[r2SCAN+rVV10] Ge₃Te₂Se (space group #164): shear elastic modulus = 49 GPa, elastic modulus = 114 GPa
[r2SCAN meta-GGA] Y₂PtAl₆Si₄ (space group #166): CIELAB lightness = 77, CIELAB a* = 1, color parameter b* = 7, chroma in the CIE L*a*b* colour space = 7
[r2SCAN meta-GGA] Ba₆Au₃Sn (space group #11): Fermi-level density of states g(EF) in the presence of SOC = 0.70 per eV per atom
[DFT (PBEsol)] Sn₇C (space group #6), +5.4% shear strain between [001] and [010]: minimum optical phonon frequency ω_min at the Γ point (imaginary modes negative) = 18.16 cm^-1
[HSE06 hybrid DFT] NaCuTe₂Se₄ (space group #121): computed Eg (with SOC) = 0.00 eV
[r2SCAN meta-GGA] Cs₂Te₃ (space group #36): net magnetization = 0.00 μB per atom
[r2SCAN meta-GGA] carbon (space group #227), P substitutional next to a Si substitutional: metastable E(+/0) - E_VBM = 4.01 eV, metastable E(0/-) - E_VBM = 4.15 eV
[r2SCAN meta-GGA] Sr₈AlRh₃O₁₆ (space group #121): mean atoms-in-molecules (AIM) charge on Sr = 1.59 e, mean atoms-in-molecules (AIM) charge on Al = 2.59 e, mean atoms-in-molecules (AIM) charge on Rh = 1.65 e, mean atoms-in-molecules (AIM) charge on O = -1.27 e
[r2SCAN+U] MgV(CO₃)₂ (space group #148): 3d orbital population per V atom (occupied states) = 3.5, centre of gravity of the occupied V 3d states with respect to the top of the valence band = -0.73 eV, 2p orbital population per C atom (occupied states) = 1.4, centre of gravity of the occupied C 2p states with respect to the top of the valence band = -8.84 eV, 2p orbital population per O atom (occupied states) = 4.9, centre of gravity of the occupied O 2p states with respect to the top of the valence band = -6.03 eV
[r2SCAN meta-GGA] SrSeO3 (space group P21/c): energy above the convex hull = 5 meV/atom, atomisation energy per atom = 4.62 eV/atom, theoretical density = 4.45 g/cm³
[HSE06 hybrid DFT] La₂TeI₂ (space group #166): computed energy gap = 0.00 eV
[r2SCAN meta-GGA] Li₃Sr₂NbN₄ (001) (space group #58), outermost layer Li₂SrN₂, subsurface Li₂Sr₂Nb₂N₄: surface energy σ = 1.32 J m⁻²